| compound | method | remark | result |
|---|---|---|---|
| orthorhombic HfSi2 (010) grown on cubic BaSe (100) | r2SCAN+rVV10 | this method failed a lab check: work of separation | interfacial work of separation 0.78 J/m^2 |
| hexagonal Cr2AlC (0001) grown on orthorhombic CoB (110) | r2SCAN+rVV10 | - | interfacial work of separation 5.15 J/m^2; closest atomic contact across the interface 2.03 Å; Φ(Cr2AlC) − Φ(CoB) -0.52 eV |
| cubic ErAuSn (110) grown on tetragonal Ga2AsP (100) [zincblende (110)] | r2SCAN+rVV10 | - | interfacial work of separation 1.45 J/m^2; closest atomic contact across the interface 2.47 Å; interfacial dipole energy -0.862 eV |
| Pd(001) on LaAlO3(10−14) (rhombohedral perovskite structure) | r2SCAN+rVV10 | this method failed a lab check: a work of adhesion's change between two substrates | interfacial work of separation 1.43 J/m^2; effective work of adhesion min(W_sep, 2γ_metal) 1.43 J/m^2; contact angle θ 108 degrees |